r²SCAN+rVV10 gives Sr3Al2As4 in C2/c an energy above hull of 0.0 meV/atom, a cohesive energy of 4.01 eV/atom and a density of 4.27 g/cm³. In experiments on it, the density is 4.259 g/cm³ (monoclinic, 200 K, from X-ray cell).
r²SCAN+rVV10 gives RbBaPaS4 in I4mm an energy above hull of 22 meV/atom, a cohesive energy of 5.16 eV/atom, a density of 4.42 g/cm³ and a formation energy with spin-orbit coupling of -1.991 eV/atom.